[r2SCAN+D3(BJ)] Ga₄SeTe₃ in P3m1, shear strain of +0.75% between the [0001] and [112̄0] directions: lowest optical phonon at the zone centre (negative if imaginary) = 16.67 cm⁻¹
[PET-OMat-S (machine-learned potential)] Al₃GaP₃Sb in Cm: lowest optical phonon at the zone centre (negative if imaginary) = 59.42 cm⁻¹
[PET-MAD-S 1.6 (machine-learned potential)] Al₃Ni₂ in Immm, biaxial ε∥ = -1%, (100) plane: lowest optical phonon at the zone centre (negative if imaginary) = 103.3 cm⁻¹
[GGA-PBEsol] Zn2GeTe4 in I-42m, +1.5% uniaxial strain along [100], other dimensions held: lowest optical phonon at the zone centre (negative if imaginary) = 52.27 cm⁻¹
[HSE06 hybrid DFT] beta-Bi₂O₁₁Ti₄, +2% equibiaxial strain in (001), other strain components zero: lowest optical phonon at the zone centre (negative if imaginary) = -87.71 cm⁻¹
[GGA-PBEsol] InGaAl2P4 in P-42m, +1.6% uniaxial strain along [001]: lowest optical phonon at the zone centre (negative if imaginary) = 77.26 cm⁻¹
[r2SCAN meta-GGA] Ni₄PtTi in F4̄3m: lowest optical phonon at the zone centre (negative if imaginary) = 109.7 cm⁻¹
[r2SCAN meta-GGA] Au₂Cu₃Sn in C2/m, biaxial ε∥ = -2%, (010) plane: lowest optical phonon at the zone centre (negative if imaginary) = 65.83 cm⁻¹
[HSE06 hybrid DFT] Ba₃C in Cmme: lowest optical phonon at the zone centre (negative if imaginary) = -29.59 cm⁻¹
[r2SCAN meta-GGA] Li4ZrS4 in I-42m: lowest optical phonon at the zone centre (negative if imaginary) = 119.1 cm⁻¹, mean electronic relative permittivity = 3.737, long-wavelength refractive index (mean over directions) = 1.933, birefringence (extraordinary less ordinary index) = -0.013
[vdW-DF3-opt2] AlCaCu₂ in R3̄m: lowest optical phonon at the zone centre (negative if imaginary) = 122.9 cm⁻¹
[GGA-PBEsol] SnSiGe2 in Pm, -1% uniaxial strain along [010]: lowest optical phonon at the zone centre (negative if imaginary) = 41.90 cm⁻¹
[GGA-PBEsol] I₄LiNa₂Tl in Cmmm, biaxial ε∥ = +1%, (010) plane: lowest optical phonon at the zone centre (negative if imaginary) = 31.41 cm⁻¹, mean electronic relative permittivity = 4.380, long-wavelength refractive index (mean over directions) = 2.093
[MACE-MPA-0 (machine-learned potential)] Cu₂NiSi in I4/mmm: lowest optical phonon at the zone centre (negative if imaginary) = 143.0 cm⁻¹
[PET-OMAD-S (machine-learned potential)] Al₂CMo₂ in P6₃/mmc: lowest optical phonon at the zone centre (negative if imaginary) = -87.60 cm⁻¹
[GGA-PBEsol] Ga₃O₈ScZn₂ in R3̄m, using the Zn₂AlGa₃O₈ cell parameters: lowest optical phonon at the zone centre (negative if imaginary) = 109.7 cm⁻¹, mean electronic relative permittivity = 4.264, long-wavelength refractive index (mean over directions) = 2.065, birefringence (extraordinary less ordinary index) = 0.018
[PET-OMat-S+D3(BJ) (machine-learned potential)] Hg₇Se₅Te₂ in R3m: lowest optical phonon at the zone centre (negative if imaginary) = 11.93 cm⁻¹
[rVV10] MnSe₂ in P6₃/mmc (remark: not the ground state; doubtful: it relaxed to a cell whose proportions differ from the given one's by over 8%): lowest optical phonon at the zone centre (negative if imaginary) = 22.26 cm⁻¹
[DFT-LDA] BrHIY in P6₃mc, at a pressure of 1 GPa: lowest optical phonon at the zone centre (negative if imaginary) = 27.07 cm⁻¹
[GGA-PBEsol] Al₃BN₄ in P4̄3m: lowest optical phonon at the zone centre (negative if imaginary) = 331.3 cm⁻¹, mean electronic relative permittivity = 4.893, long-wavelength refractive index (mean over directions) = 2.212, birefringence (extraordinary less ordinary index) = 0.000
[PET-OMat-S (machine-learned potential)] KPN2 in Fd-3m, on the lattice of RbPN2: lowest optical phonon at the zone centre (negative if imaginary) = -173.0 cm⁻¹
[r2SCAN meta-GGA] Hg₂MgS₃ in Cmc2₁: lowest optical phonon at the zone centre (negative if imaginary) = 26.04 cm⁻¹, mean lattice thermal conductivity at 300 K = 0.820 W/(m K), mean lattice thermal conductivity at 300 K with a single isotope of each element = 0.826 W/(m K)
[DFT-LDA] RhPt2Sn2 in P-3m1: lowest optical phonon at the zone centre (negative if imaginary) = 45.59 cm⁻¹
[GGA-PBEsol] In3AlS6 in R3: lowest optical phonon at the zone centre (negative if imaginary) = 68.78 cm⁻¹